{"formula": "Li2SrTa2O7", "sg": "I4/mmm", "xc": "r²SCAN", "net moment [μB per formula unit]": 0.00}
{"formula": "InTaO4", "sg": "C2/m", "xc": "r²SCAN", "net moment [μB per formula unit]": 0.00}
{"formula": "La2MnRu3As4", "sg": "P-4m2", "xc": "SOGGA", "remark": "another spin order may be lower", "net moment [μB per formula unit]": 2.96}
{"formula": "PbB2Se4", "sg": "I422", "xc": "HSE", "net moment [μB per formula unit]": 0.00}
{"formula": "La2CuTiO6", "sg": "P2/m", "xc": "r²SCAN+U", "net moment [μB per formula unit]": 0.00}
{"formula": "Hf3Co8Cu", "sg": "R3m", "xc": "rMS-RPBEl", "net moment [μB per formula unit]": 8.13}
{"formula": "Pt2Bi3", "sg": "R-3", "xc": "r²SCAN", "net moment [μB per formula unit]": 0.00}
{"formula": "ZnInIO6", "sg": "P42nm", "xc": "r²SCAN+rVV10", "net moment [μB per formula unit]": 0.00}
{"formula": "AgCoZnGa", "sg": "F-43m", "xc": "MS-PBEl", "remark": "another spin order may be lower", "net moment [μB per formula unit]": 1.54}
{"formula": "Mg2MnIBr5", "sg": "Cm", "xc": "SCAN+rVV10", "remark": "another spin order may be lower", "net moment [μB per formula unit]": 5.00}
{"formula": "Y2C", "sg": "R-3m", "xc": "GGA-PBEsol", "net moment [μB per formula unit]": 0.38}
{"formula": "YTa2NbO6", "sg": "Cmcm", "xc": "GGA-PBEsol", "net moment [μB per formula unit]": 0.00}
{"formula": "HgS", "sg": "Cmcm", "xc": "r²SCAN+rVV10", "net moment [μB per formula unit]": 0.00}
{"formula": "Li3BiO4", "sg": "C2/m", "xc": "r²SCAN", "net moment [μB per formula unit]": 0.00}
{"formula": "Sc18Zr6TaAl15C32", "sg": "Cm", "xc": "r²SCAN", "net moment [μB per formula unit]": 0.00}
{"formula": "KGe2Si5Sb", "sg": "R3m", "xc": "r²SCAN+rVV10", "net moment [μB per formula unit]": 0.00}